Compound & Space group & Theory & Result \\
\hline
KYP$_4$O$_{12}$ & C2/c & r2SCAN & vibrational entropy (50 K) 27 J/(mol K); vibrational entropy (100 K) 86 J/(mol K); vibrational entropy (200 K) 205 J/(mol K); vibrational entropy (298 K) 308 J/(mol K); vibrational entropy (600 K) 544 J/(mol K); vibrational entropy (1000 K) 751 J/(mol K) \\
LaAuBi & P6$_3$/mmc & r2SCAN+rVV10 & energy above hull 30 meV/atom; cohesive energy 4.48 eV/atom; states at Fermi level 0.04 per eV per atom; unenhanced Sommerfeld coefficient 0.30 mJ/(mol K²); density 10.74 g/cm³; formation energy with spin-orbit coupling -0.937 eV/atom \\
Cu$_7$Au$_4$Ge & P-1 & r2SCAN & energy above hull 91 meV/atom; cohesive energy 3.69 eV/atom; states at Fermi level 0.31 per eV per atom; unenhanced Sommerfeld coefficient 8.6 mJ/(mol K²); density 12.51 g/cm³; formation energy with spin-orbit coupling 0.042 eV/atom \\
HfVCo & Imma & r2SCAN & energy above hull 60 meV/atom; cohesive energy 5.47 eV/atom; states at Fermi level 0.71 per eV per atom; unenhanced Sommerfeld coefficient 5.04 mJ/(mol K²); density 10.95 g/cm³; formation energy with spin-orbit coupling -0.220 eV/atom \\